r²SCAN+D3(BJ) run on ZrSnS₄ (P2/m) finished: unit cell volume (Z = 1) = 138.3 Å³, volume per atom = 23.05 Å³